Simulation summary

| compound | space group | method | remark | result |
|---|---|---|---|---|
| Hf3V4N7 | C2/m | HSE06 | - | volume of the conventional unit cell 283.9 Å³; number of formula units Z 2; volume per atom 10.14 Å³ |
| La2Ni2Ga | Cmmm | PET-OMat-S (machine-learned potential) | - | volume of the conventional unit cell 216.8 Å³; number of atoms in the cell 10 |
| intermetallic Sr2Pd3ZnGa4 | #115 | r2SCAN | - | volume of the conventional unit cell 200.4 Å³; number of formula units Z 1 |
| Zn2SiO4 (zinc orthosilicate) | #74 | HSE06 | - | volume of the conventional unit cell (28 atoms) 273.7 Å³ |
| strontium zinc gallium silicide SrZn2GaSi | #107 | r2SCAN | - | volume of the conventional unit cell 194.4 Å³; number of atoms in the cell 10 |
| BeTe (beryllium telluride) | #136 | r2SCAN | - | volume of the conventional unit cell 190.1 Å³; number of formula units Z 4 |
| magnesium vanadium oxide MgV2O5 | #63 | PBEsol | - | volume of the conventional unit cell 401.8 Å³; number of atoms in the cell 32; volume per atom 12.56 Å³ |
| CH6ClN2NaO2 | #31 | r²SCAN+rVV10 | - | volume of the conventional unit cell (Z = 4) 556.4 Å³; volume per atom 10.70 Å³ |
| strontium palladium bromide SrPdBr6 | #148 | PBEsol | - | volume of the conventional unit cell (hexagonal axes, Z = 3) 701.2 Å³; volume per atom 29.22 Å³ |
| intermetallic Hf3Zr2In2 | #12 | r2SCAN | - | volume of the conventional unit cell (Z = 2) 310.0 Å³ |
| titanium nickel silicide TiNiSi | #216 | rev-vdW-DF2 | - | volume of the conventional unit cell (12 atoms) 171.3 Å³ |
| intermetallic La3Pd | #63 | r2SCAN | - | volume of the conventional unit cell 503.4 Å³; number of formula units Z 4 |
| strontium thorium bromide SrThBr6 | #12 | HSE06+D3(BJ) | - | volume of the conventional unit cell (Z = 2) 580.4 Å³ |
| lutetium tantalum carbide LuTaC2 | #166 | r²SCAN+rVV10 | - | volume of the conventional unit cell (hexagonal axes) 148.2 Å³; number of formula units Z 3 |
| F2 Hg3 O2 | #199 | r²SCAN+rVV10 | - | volume of the conventional unit cell (Z = 4) 430.4 Å³ |
| PbSe (lead monoselenide) | #216 | r2SCAN | - | volume of the conventional unit cell 320.9 Å³; number of atoms in the cell 8 |
| magnesium mercury manganese telluride MgHg2MnTe4 | #115 | PBEsol | not the ground state | volume of the conventional unit cell 263.8 Å³; number of formula units Z 1 |
| chromium ruthenium zinc nitride CrRu2ZnN | #123 | GAM | - | volume of the conventional unit cell 63.94 Å³; number of atoms in the cell 5 |
| Ir3Ru | P4/mmm | vdW-DF-C09 | - | volume of the conventional unit cell 55.70 Å³; number of atoms in the cell 4 |
| Bi3 Cl1 O4 | #123 | r²SCAN+rVV10 | - | volume of the conventional unit cell 137.4 Å³; number of formula units Z 1 |
| intermetallic Pt10NiPd | #8 | PBEsol | - | volume of the conventional unit cell 354.1 Å³; number of atoms in the cell 24 |
| strontium calcium chloride Sr3CaCl8 | #139 | PBEsol | - | volume of the conventional unit cell 639.7 Å³; number of formula units Z 2 |
| 3R-NbSe2 | R3m | optB88-vdW | - | volume of the conventional unit cell (hexagonal axes) 207.3 Å³; number of atoms in the cell 9 |
| tungsten hafnium titanium oxide WHfTiO6 | #149 | LDA | - | volume of the conventional unit cell (Z = 1) 97.06 Å³ |